Computed values

compound; symmetry; measured; functional; result
AlAuTi; F-43m, cubic; -; PET-OMAD-S (machine-learned potential); "lowest optical phonon at the zone centre (negative if imaginary) 227.5 cm⁻¹; mean linear thermal expansion coefficient at 300 K 5.728 10⁻⁶/K; mean Grüneisen parameter at 300 K 1.091; heat capacity at constant pressure at 300 K 68.58 J/(mol K); entropy at 298.15 K 86.91 J/(mol K)"
defect chalcopyrite CdGa2S4; I-4; heat capacity 162 J/(mol K) (300 K), standard entropy 226.1 J/(mol K) (298 K, heat capacity integration); DFT-PBEsol; "lowest optical phonon at the zone centre (negative if imaginary) 81.34 cm⁻¹; mean linear thermal expansion coefficient at 300 K 7.843 10⁻⁶/K; mean Grüneisen parameter at 300 K 0.577; heat capacity at constant pressure at 300 K 157.85 J/(mol K); entropy at 298.15 K 213.43 J/(mol K)"
AlW; Fd-3m, cubic; -; DFT (r2SCAN); "lowest optical phonon at the zone centre (negative if imaginary) 157.4 cm⁻¹; mean linear thermal expansion coefficient at 300 K 6.976 10⁻⁶/K; mean Grüneisen parameter at 300 K 1.818; heat capacity at constant pressure at 300 K 45.60 J/(mol K); entropy at 298.15 K 54.88 J/(mol K)"
delafossite GaCuO2; R-3m, rhombohedral; -; PET-OMAD-S (machine-learned potential); "lowest optical phonon at the zone centre (negative if imaginary) 121.5 cm⁻¹; mean linear thermal expansion coefficient at 300 K 7.346 10⁻⁶/K; thermal expansion coefficient across the c axis at 300 K 10.98 10⁻⁶/K; thermal expansion coefficient along the c axis at 300 K 0.084 10⁻⁶/K; mean Grüneisen parameter at 300 K 1.140; heat capacity at constant pressure at 300 K 78.56 J/(mol K)"
InPSSe3; P1, triclinic; -; DFT (r2SCAN); "lowest optical phonon at the zone centre (negative if imaginary) 52.64 cm⁻¹; mean linear thermal expansion coefficient at 300 K 13.85 10⁻⁶/K; mean Grüneisen parameter at 300 K 0.602; heat capacity at constant pressure at 300 K 136.74 J/(mol K); entropy at 298.15 K 213.96 J/(mol K)"
MgHfPt2; Fm-3m; -; DFT (r2SCAN); "lowest optical phonon at the zone centre (negative if imaginary) 73.47 cm⁻¹; mean linear thermal expansion coefficient at 300 K 10.18 10⁻⁶/K; mean Grüneisen parameter at 300 K 2.226; heat capacity at constant pressure at 300 K 98.52 J/(mol K); entropy at 298.15 K 167.48 J/(mol K)"
Mg3PCl3; Pm-3m, cubic; -; DFT (r2SCAN); "lowest optical phonon at the zone centre (negative if imaginary) 100.5 cm⁻¹; mean linear thermal expansion coefficient at 300 K 19.19 10⁻⁶/K; mean Grüneisen parameter at 300 K 1.772; heat capacity at constant pressure at 300 K 166.25 J/(mol K); entropy at 298.15 K 213.85 J/(mol K)"
PbCdPAs; I2_12_12_1, orthorhombic; -; PET-OMAD-S (machine-learned potential); "lowest optical phonon at the zone centre (negative if imaginary) 44.13 cm⁻¹; mean linear thermal expansion coefficient at 300 K 4.092 10⁻⁶/K; mean Grüneisen parameter at 300 K 0.437; heat capacity at constant pressure at 300 K 94.52 J/(mol K); entropy at 298.15 K 160.32 J/(mol K)"
ordered Mg0.75Hg0.25Se; P-43m, cubic; -; PET-OMAD-S (machine-learned potential); "lowest optical phonon at the zone centre (negative if imaginary) 30.34 cm⁻¹; mean linear thermal expansion coefficient at 300 K 3.368 10⁻⁶/K; mean Grüneisen parameter at 300 K 0.325; heat capacity at constant pressure at 300 K 46.82 J/(mol K); entropy at 298.15 K 77.32 J/(mol K)"
Al5GaN5As; R3, rhombohedral; -; PET-OMAD-S (machine-learned potential); "lowest optical phonon at the zone centre (negative if imaginary) 144.3 cm⁻¹; mean linear thermal expansion coefficient at 300 K 3.775 10⁻⁶/K; mean Grüneisen parameter at 300 K 0.739; heat capacity at constant pressure at 300 K 211.7 J/(mol K); entropy at 298.15 K 177.8 J/(mol K)"
TaSiGe; P4/nmm; -; PET-OMAD-S (machine-learned potential); "lowest optical phonon at the zone centre (negative if imaginary) 101.3 cm⁻¹; mean linear thermal expansion coefficient at 300 K 8.181 10⁻⁶/K; mean Grüneisen parameter at 300 K 1.655; heat capacity at constant pressure at 300 K 68.31 J/(mol K); entropy at 298.15 K 84.99 J/(mol K)"
Ni2TaMg; P4/mmm, tetragonal; -; DFT-PBEsol; "lowest optical phonon at the zone centre (negative if imaginary) 146.0 cm⁻¹; mean linear thermal expansion coefficient at 300 K 7.061 10⁻⁶/K; mean Grüneisen parameter at 300 K 0.886; heat capacity at constant pressure at 300 K 96.60 J/(mol K); entropy at 298.15 K 135.60 J/(mol K)"
SnPdTi6; Pm-3, cubic; -; PET-OMAD-S (machine-learned potential); "lowest optical phonon at the zone centre (negative if imaginary) 120.5 cm⁻¹; mean linear thermal expansion coefficient at 300 K 11.72 10⁻⁶/K; mean Grüneisen parameter at 300 K 1.813; heat capacity at constant pressure at 300 K 191.52 J/(mol K); entropy at 298.15 K 255.04 J/(mol K)"
TaS; P-6m2; -; PET-OMAD-S (machine-learned potential); "lowest optical phonon at the zone centre (negative if imaginary) 326.6 cm⁻¹; mean linear thermal expansion coefficient at 300 K 8.273 10⁻⁶/K; thermal expansion coefficient across the c axis at 300 K 3.728 10⁻⁶/K; thermal expansion coefficient along the c axis at 300 K 17.36 10⁻⁶/K; mean Grüneisen parameter at 300 K 1.958; heat capacity at constant pressure at 300 K 45.10 J/(mol K)"
SnSi5C6; C222, orthorhombic; -; DFT (r2SCAN); "lowest optical phonon at the zone centre (negative if imaginary) 203.0 cm⁻¹; mean linear thermal expansion coefficient at 300 K 2.672 10⁻⁶/K; mean Grüneisen parameter at 300 K 0.789; heat capacity at constant pressure at 300 K 171.7 J/(mol K); entropy at 298.15 K 118.49 J/(mol K)"
ordered Ge0.125Si0.875; Cmm2, orthorhombic; -; DFT (r2SCAN); "lowest optical phonon at the zone centre (negative if imaginary) 112.4 cm⁻¹; mean linear thermal expansion coefficient at 300 K 2.710 10⁻⁶/K; mean Grüneisen parameter at 300 K 0.447; heat capacity at constant pressure at 300 K 20.34 J/(mol K); entropy at 298.15 K 20.81 J/(mol K)"
β-Ti3Au; Pm-3n; -; DFT-PBEsol; "lowest optical phonon at the zone centre (negative if imaginary) 107.3 cm⁻¹; mean linear thermal expansion coefficient at 300 K 9.075 10⁻⁶/K; mean Grüneisen parameter at 300 K 1.677; heat capacity at constant pressure at 300 K 97.00 J/(mol K); entropy at 298.15 K 124.44 J/(mol K)"
MoB4; P6_3/mmc, hexagonal; MoB4 (phase not stated): linear thermal expansion coefficient 6.5 10⁻⁶/K; PET-OMAD-S (machine-learned potential); "lowest optical phonon at the zone centre (negative if imaginary) 125.8 cm⁻¹; mean linear thermal expansion coefficient at 300 K 5.673 10⁻⁶/K; mean Grüneisen parameter at 300 K 1.401; heat capacity at constant pressure at 300 K 74.85 J/(mol K); entropy at 298.15 K 52.25 J/(mol K)"
AgCaP; P6_3/mmc, hexagonal; -; DFT (r2SCAN); "lowest optical phonon at the zone centre (negative if imaginary) 55.41 cm⁻¹; mean linear thermal expansion coefficient at 300 K 14.80 10⁻⁶/K; thermal expansion coefficient across the c axis at 300 K 13.77 10⁻⁶/K; thermal expansion coefficient along the c axis at 300 K 16.88 10⁻⁶/K; mean Grüneisen parameter at 300 K 1.497; heat capacity at constant pressure at 300 K 71.79 J/(mol K)"
delafossite AlAgO2; R-3m, rhombohedral; -; DFT-PBEsol; "lowest optical phonon at the zone centre (negative if imaginary) 100.2 cm⁻¹; mean linear thermal expansion coefficient at 300 K 7.224 10⁻⁶/K; thermal expansion coefficient across the c axis at 300 K 9.060 10⁻⁶/K; thermal expansion coefficient along the c axis at 300 K 3.550 10⁻⁶/K; mean Grüneisen parameter at 300 K 1.306; heat capacity at constant pressure at 300 K 74.24 J/(mol K)"
HfGeSe; P4/nmm, tetragonal; -; PET-OMAD-S (machine-learned potential); "lowest optical phonon at the zone centre (negative if imaginary) 86.35 cm⁻¹; mean linear thermal expansion coefficient at 300 K 10.12 10⁻⁶/K; thermal expansion coefficient across the c axis at 300 K 10.65 10⁻⁶/K; thermal expansion coefficient along the c axis at 300 K 9.049 10⁻⁶/K; mean Grüneisen parameter at 300 K 1.604; heat capacity at constant pressure at 300 K 72.30 J/(mol K)"
MgCd2SeTe2; Imm2, orthorhombic; -; DFT (r2SCAN); "lowest optical phonon at the zone centre (negative if imaginary) 35.45 cm⁻¹; mean linear thermal expansion coefficient at 300 K 4.780 10⁻⁶/K; mean Grüneisen parameter at 300 K 0.498; heat capacity at constant pressure at 300 K 144.06 J/(mol K); entropy at 298.15 K 257.82 J/(mol K)"
GaLa3O; Pm-3m, cubic; -; DFT (r2SCAN); "lowest optical phonon at the zone centre (negative if imaginary) 80.98 cm⁻¹; mean linear thermal expansion coefficient at 300 K 11.26 10⁻⁶/K; mean Grüneisen parameter at 300 K 1.547; heat capacity at constant pressure at 300 K 121.70 J/(mol K); entropy at 298.15 K 205.25 J/(mol K)"
CuGe2P3; Imm2; "CuGe2P3 (E1, F-43m): linear thermal expansion coefficient 8.21 10⁻⁶/K; CuGe2P3 (phase not stated): heat capacity 130 J/(mol K) (300 K)"; PET-OMAD-S (machine-learned potential); "lowest optical phonon at the zone centre (negative if imaginary) 84.73 cm⁻¹; mean linear thermal expansion coefficient at 300 K 5.512 10⁻⁶/K; mean Grüneisen parameter at 300 K 0.749; heat capacity at constant pressure at 300 K 132.36 J/(mol K); entropy at 298.15 K 166.26 J/(mol K)"
SnMgN2; I-42d, tetragonal; -; PET-OMAD-S (machine-learned potential); "lowest optical phonon at the zone centre (negative if imaginary) 159.4 cm⁻¹; mean linear thermal expansion coefficient at 300 K 4.543 10⁻⁶/K; mean Grüneisen parameter at 300 K 0.776; heat capacity at constant pressure at 300 K 74.36 J/(mol K); entropy at 298.15 K 71.92 J/(mol K)"
PdAu; P-6m2, hexagonal; -; DFT-PBEsol; "lowest optical phonon at the zone centre (negative if imaginary) 65.53 cm⁻¹; mean linear thermal expansion coefficient at 300 K 11.74 10⁻⁶/K; thermal expansion coefficient across the c axis at 300 K 12.75 10⁻⁶/K; thermal expansion coefficient along the c axis at 300 K 9.707 10⁻⁶/K; mean Grüneisen parameter at 300 K 2.573; heat capacity at constant pressure at 300 K 50.64 J/(mol K)"
NbTi3N4; Pm-3m, cubic; -; DFT (r2SCAN); "lowest optical phonon at the zone centre (negative if imaginary) 188.2 cm⁻¹; mean linear thermal expansion coefficient at 300 K 7.284 10⁻⁶/K; mean Grüneisen parameter at 300 K 2.041; heat capacity at constant pressure at 300 K 156.00 J/(mol K); entropy at 298.15 K 145.84 J/(mol K)"
SnSi3O8; C2/m; -; PET-OMAD-S (machine-learned potential); "lowest optical phonon at the zone centre (negative if imaginary) 173.2 cm⁻¹; mean linear thermal expansion coefficient at 300 K 4.636 10⁻⁶/K; mean Grüneisen parameter at 300 K 1.198; heat capacity at constant pressure at 300 K 188.6 J/(mol K); entropy at 298.15 K 133.3 J/(mol K)"
TiZr2HfO8; Cmm2, orthorhombic; -; PET-OMAD-S (machine-learned potential); "lowest optical phonon at the zone centre (negative if imaginary) 61.73 cm⁻¹; mean linear thermal expansion coefficient at 300 K 4.426 10⁻⁶/K; mean Grüneisen parameter at 300 K 1.011; heat capacity at constant pressure at 300 K 234.4 J/(mol K); entropy at 298.15 K 235.2 J/(mol K)"
CaBa2SeO6; Fm-3m, cubic; -; PET-OMAD-S (machine-learned potential); "lowest optical phonon at the zone centre (negative if imaginary) 112.3 cm⁻¹; mean linear thermal expansion coefficient at 300 K 11.30 10⁻⁶/K; mean Grüneisen parameter at 300 K 1.641; heat capacity at constant pressure at 300 K 203.4 J/(mol K); entropy at 298.15 K 222.4 J/(mol K)"
CaNiBN; P4/nmm; -; PET-OMAD-S (machine-learned potential); "lowest optical phonon at the zone centre (negative if imaginary) 143.1 cm⁻¹; mean linear thermal expansion coefficient at 300 K 11.21 10⁻⁶/K; mean Grüneisen parameter at 300 K 1.653; heat capacity at constant pressure at 300 K 78.20 J/(mol K); entropy at 298.15 K 74.28 J/(mol K)"
anti-CdCl2-type Y2C; -; -; DFT (r2SCAN); "lowest optical phonon at the zone centre (negative if imaginary) 129.0 cm⁻¹; mean linear thermal expansion coefficient at 300 K 6.894 10⁻⁶/K; mean Grüneisen parameter at 300 K 0.831; heat capacity at constant pressure at 300 K 68.22 J/(mol K); entropy at 298.15 K 84.60 J/(mol K)"